First-principles data

r2SCAN+U predicts that CeCmCl5 (P21/m) has an n-type DOS effective mass of 11 m_0, an effective density of states in the conduction band at 300 K of 9.5e+20 cm^-3, an energy distance to the next-lowest conduction band with the same spin orientation of 0.04 eV, a hole eff. mass of 4.7 m_0, a valence-band density-of-states effective mass of 4.5 m_0 and an effective density of states in the valence band at 300 K of 2.4e+20 cm^-3.

r²SCAN predicts that LiInSnO4 (Imma) has an n-type DOS effective mass of 0.34 m_0, an effective density of states in the conduction band at 300 K of 5e+18 cm^-3, an energy difference between the first and second conduction bands of 3.08 eV, a hole eff. mass of 2.9 m_0, a valence-band density-of-states effective mass of 12 m_0 and an effective density of states in the valence band at 300 K of 9.9e+20 cm^-3.

r²SCAN gives TlCu3Se2 (C2/m) an n-type DOS effective mass of 0.74 m_0, an effective density of states in the conduction band at 300 K of 1.6e+19 cm^-3, an energy difference between the first and second conduction bands of 0.53 eV, a hole eff. mass of 0.50 m_0, a valence-band density-of-states effective mass of 1.7 m_0 and an effective density of states in the valence band at 300 K of 5.6e+19 cm^-3.

r²SCAN gives Ca7MnN6 (Pbcn) an n-type DOS effective mass of 4.6 m_0, an effective density of states in the conduction band at 300 K of 2.4e+20 cm^-3, an energy distance to the next-lowest conduction band with the same spin orientation of 0.00 eV, a hole eff. mass of 7.7 m_0, a valence-band density-of-states effective mass of 6.2 m_0 and an effective density of states in the valence band at 300 K of 3.9e+20 cm^-3.

r2SCAN+U+rVV10 gives TiTl3Cl6 (P21/c) an n-type DOS effective mass of 4.9 m_0, an effective density of states in the conduction band at 300 K of 2.7e+20 cm^-3, an energy distance to the next-lowest conduction band with the same spin orientation of 0.00 eV, an absolute energy difference between the majority- and minority-spin conduction band edges of 0.53 eV, a hole eff. mass of 5.4 m_0 and a valence-band density-of-states effective mass of 4.6 m_0.

r2SCAN+U+rVV10 predicts that Fe2CeBr8 (C2/m) has an n-type DOS effective mass of 17 m_0, an effective density of states in the conduction band at 300 K of 1.8e+21 cm^-3, an energy distance to the next-lowest conduction band with the same spin orientation of 0.14 eV, a hole eff. mass of 20 m_0, a valence-band density-of-states effective mass of 13 m_0 and an effective density of states in the valence band at 300 K of 1.2e+21 cm^-3.

r2SCAN+rVV10 predicts that CmSCl (P21/c) has an n-type DOS effective mass of 5.9 m_0, an effective density of states in the conduction band at 300 K of 3.6e+20 cm^-3, an energy distance to the next-lowest conduction band with the same spin orientation of 0.00 eV, a hole eff. mass of 1.1 m_0, a valence-band density-of-states effective mass of 3.1 m_0 and an effective density of states in the valence band at 300 K of 1.4e+20 cm^-3.

r²SCAN predicts that In2HfO5 (Pnma) has an n-type DOS effective mass of 0.27 m_0, an effective density of states in the conduction band at 300 K of 3.6e+18 cm^-3, an energy difference between the first and second conduction bands of 0.86 eV, a hole eff. mass of 4.2 m_0, a valence-band density-of-states effective mass of 10 m_0 and an effective density of states in the valence band at 300 K of 8e+20 cm^-3.

r²SCAN predicts that AlIn2P3 (I-4m2) has an n-type DOS effective mass of 0.16 m_0, an effective density of states in the conduction band at 300 K of 1.6e+18 cm^-3, an energy difference between the first and second conduction bands of 0.37 eV, a hole eff. mass of 0.45 m_0, a valence-band density-of-states effective mass of 1.0 m_0 and an effective density of states in the valence band at 300 K of 2.6e+19 cm^-3.

r2SCAN+U+rVV10 predicts that CoCsAsCl6 (C2) has an n-type DOS effective mass of 16 m_0, an effective density of states in the conduction band at 300 K of 1.6e+21 cm^-3, an energy distance to the next-lowest conduction band with the same spin orientation of 0.59 eV, an absolute energy difference between the majority- and minority-spin conduction band edges of 0.82 eV, a hole eff. mass of 5.9 m_0 and a valence-band density-of-states effective mass of 4.5 m_0.

r2SCAN+rVV10 predicts that C4H8N2O2 (Pbca) has an n-type DOS effective mass of 15 m_0, an effective density of states in the conduction band at 300 K of 1.4e+21 cm^-3, an energy difference between the first and second conduction bands of 0.00 eV, a hole eff. mass of 2.4 m_0, a valence-band density-of-states effective mass of 2.4 m_0 and an effective density of states in the valence band at 300 K of 9.6e+19 cm^-3.

r2SCAN+U predicts that K2FeSO4F3 (Pbcn) has an n-type DOS effective mass of 31 m_0, an effective density of states in the conduction band at 300 K of 4.3e+21 cm^-3, an energy distance to the next-lowest conduction band with the same spin orientation of 0.00 eV, a hole eff. mass of 16 m_0, a valence-band density-of-states effective mass of 18 m_0 and an effective density of states in the valence band at 300 K of 1.9e+21 cm^-3.

r2SCAN+rVV10 gives Na2Bi2PaSe6 (C2/m) an n-type DOS effective mass of 2.1 m_0, an effective density of states in the conduction band at 300 K of 7.5e+19 cm^-3, an energy distance to the next-lowest conduction band with the same spin orientation of 0.18 eV, an absolute energy difference between the majority- and minority-spin conduction band edges of 0.02 eV, a valence-band density-of-states effective mass of 21 m_0 and an effective density of states in the valence band at 300 K of 2.4e+21 cm^-3.

r2SCAN+rVV10 predicts that CuLaSrSe2S (Cmcm) has an n-type DOS effective mass of 0.72 m_0, an effective density of states in the conduction band at 300 K of 1.5e+19 cm^-3, an energy difference between the first and second conduction bands of 0.41 eV, a hole eff. mass of 1.5 m_0, a valence-band density-of-states effective mass of 2.5 m_0 and an effective density of states in the valence band at 300 K of 9.9e+19 cm^-3.

r2SCAN+U gives ZnFeO5P (Cc) an n-type DOS effective mass of 23 m_0, an effective density of states in the conduction band at 300 K of 2.8e+21 cm^-3, an energy distance to the next-lowest conduction band with the same spin orientation of 0.00 eV, a hole eff. mass of 2.0 m_0, a valence-band density-of-states effective mass of 4.7 m_0 and an effective density of states in the valence band at 300 K of 2.6e+20 cm^-3.

r2SCAN+rVV10 predicts that ZrFr2S3 (Cmcm) has an n-type DOS effective mass of 2.0 m_0, an effective density of states in the conduction band at 300 K of 7.3e+19 cm^-3, an energy difference between the first and second conduction bands of 0.82 eV, a hole eff. mass of 0.82 m_0, a valence-band density-of-states effective mass of 2.2 m_0 and an effective density of states in the valence band at 300 K of 8.2e+19 cm^-3.

r2SCAN+rVV10 predicts that TlInPaBr6 (P-31c) has an n-type DOS effective mass of 13 m_0, an effective density of states in the conduction band at 300 K of 1.2e+21 cm^-3, an energy distance to the next-lowest conduction band with the same spin orientation of 0.00 eV, an absolute energy difference between the majority- and minority-spin conduction band edges of 0.42 eV, a valence-band density-of-states effective mass of 21 m_0 and an effective density of states in the valence band at 300 K of 2.4e+21 cm^-3.

r²SCAN gives Hg2KRb2F7 (I4/mmm) an n-type DOS effective mass of 0.55 m_0, an effective density of states in the conduction band at 300 K of 1e+19 cm^-3, an energy difference between the first and second conduction bands of 1.25 eV, a hole eff. mass of 1.8 m_0, a valence-band density-of-states effective mass of 9.6 m_0 and an effective density of states in the valence band at 300 K of 7.4e+20 cm^-3.

r2SCAN+U gives Ru2MnBa3O9 (P-3m1) an n-type DOS effective mass of 11 m_0, an effective density of states in the conduction band at 300 K of 9.1e+20 cm^-3, an energy distance to the next-lowest conduction band with the same spin orientation of 0.00 eV, a hole eff. mass of 4.3 m_0, a valence-band density-of-states effective mass of 8.5 m_0 and an effective density of states in the valence band at 300 K of 6.3e+20 cm^-3.

r²SCAN predicts that HfPb3Li2S6 (C2/m) has an n-type DOS effective mass of 2.3 m_0, an effective density of states in the conduction band at 300 K of 8.7e+19 cm^-3, an energy difference between the first and second conduction bands of 0.04 eV, a hole eff. mass of 0.32 m_0, a valence-band density-of-states effective mass of 0.32 m_0 and an effective density of states in the valence band at 300 K of 4.5e+18 cm^-3.

r²SCAN gives LiNpSb2O8 (Cmmm) an n-type DOS effective mass of 1.5 m_0, an effective density of states in the conduction band at 300 K of 4.7e+19 cm^-3, an energy distance to the next-lowest conduction band with the same spin orientation of 0.34 eV, an absolute energy difference between the majority- and minority-spin conduction band edges of 0.37 eV, a hole eff. mass of 4.5 m_0 and a valence-band density-of-states effective mass of 2.7 m_0.

r2SCAN+rVV10 predicts that Cs5Nb2S4Br9 (Immm) has an n-type DOS effective mass of 7.6 m_0, an effective density of states in the conduction band at 300 K of 5.3e+20 cm^-3, an energy difference between the first and second conduction bands of 0.06 eV, a hole eff. mass of 3.2 m_0, a valence-band density-of-states effective mass of 7.3 m_0 and an effective density of states in the valence band at 300 K of 4.9e+20 cm^-3.

r2SCAN+rVV10 predicts that Ba4Te3S (P2/c) has an n-type DOS effective mass of 0.88 m_0, an effective density of states in the conduction band at 300 K of 2.1e+19 cm^-3, an energy difference between the first and second conduction bands of 0.00 eV, a hole eff. mass of 0.80 m_0, a valence-band density-of-states effective mass of 0.99 m_0 and an effective density of states in the valence band at 300 K of 2.5e+19 cm^-3.

r²SCAN gives NaLiZn2F6 (C2/c) an n-type DOS effective mass of 0.66 m_0, an effective density of states in the conduction band at 300 K of 1.4e+19 cm^-3, an energy difference between the first and second conduction bands of 2.79 eV, a hole eff. mass of 4.1 m_0, a valence-band density-of-states effective mass of 6.8 m_0 and an effective density of states in the valence band at 300 K of 4.5e+20 cm^-3.